DFT results

Formula; Space group; Functional; Result
Ta3Hf4C7; C2/m; r²SCAN; cell volume V (28 atoms) 330.6 Å³
Al2ScInN4; Pm; PBE; "volume of the conventional unit cell 103.3 Å³; number of atoms in the cell 8"
C10H10Br4N2Pt; C2/m; HSE06+D3; "unit cell volume 692.5 Å³; number of formula units Z 2"
Rh3Y3Si2; Pnma; r²SCAN; "cell volume V 614.1 Å³; number of atoms in the cell 32"
Cu5MnP; P4/mmm; MACE-MPA-0 (machine-learned potential); volume of the conventional unit cell (7 atoms) 92.17 Å³
GaNi2Sb2; P-3m1; r²SCAN; volume of the conventional unit cell (Z = 1) 101.9 Å³
InCo6Sc12; Im-3; r²SCAN; "unit-cell volume 727.3 Å³; number of atoms in the cell 38"
Ta2GeTe; Imm2; PBE; unit cell volume (Z = 2) 158.2 Å³
Ag2CdPbTe4; Fmm2; PBEsol; "volume of the conventional unit cell (Z = 4) 1076 Å³; volume per atom 33.62 Å³"
Bi2Sr4O; I4mm; r²SCAN+rVV10; "conventional cell volume (Z = 2) 437.2 Å³; volume per atom 31.23 Å³"
Ru2MnSe5; Cmc21; r²SCAN+rVV10; unit cell volume (Z = 20) 2995 Å³
LiCa2Pt3; R-3m; rev-vdW-DF2; "unit cell volume (hexagonal axes) 326.2 Å³; number of atoms in the cell 18"